First-principles data

At the PBEsol level, ordered Sn0.25Ge0.75S (space group Pm, monoclinic) shows an average distance between S and its 6 nearest neighbours of 2.756 angstrom.